Computed values

SevenNet-0 (machine-learned potential) predicts that HfVN$_{2}$ (#141) (remark: not the ground state) has a unit cell volume (16 atoms) of 168.0 Å³ and a volume per atom of 10.50 Å³.

DFT-r2SCAN gives HfZrNb$_{2}$Si$_{2}$ (#107) a unit cell volume of 214.8 Å³, a number of formula units Z of 2 and a volume per atom of 17.90 Å³.

DFT-r2SCAN gives TiCoIrAl (#93) a unit cell volume (16 atoms) of 216.2 Å³.

DFT-HSE06 predicts that InI (indium monoiodide) (#225) has a unit cell volume (16 atoms) of 698.4 Å³.

DFT-HSE06 predicts that MgTe (P42/mnm) has a unit cell volume (8 atoms) of 282.1 Å³.

DFT-HSE06 predicts that Zn2AuAlS4 (I-42m) has a unit cell volume of 326.7 Å³ and a number of atoms in the cell of 16.

revPBE+D3 predicts that Co2SiO4 (Pnma) (remark: D3 may have made this false) has a unit cell volume (28 atoms) of 293.2 Å³.

r2SCAN-L gives La$_{3}$InS (#221) a unit cell volume (5 atoms) of 166.4 Å³.

DFT-PBE gives NbAlN (P31m) a unit cell volume (Z = 3) of 112.0 Å³.

r2SCAN+U predicts that GeVO4 (I41md) has a unit cell volume of 229.4 Å³, a number of atoms in the cell of 24 and a volume per atom of 9.560 Å³.

DFT-r2SCAN predicts that Cs2SbCl6 (P-3m1) has a unit cell volume (Z = 1) of 286.9 Å³.

PET-MAD-S 1.6 (machine-learned potential) gives vacancy-ordered double perovskite potassium hexachlorotitanate(IV) a unit cell volume of 946.3 Å³, a number of formula units Z of 4 and a volume per atom of 26.29 Å³.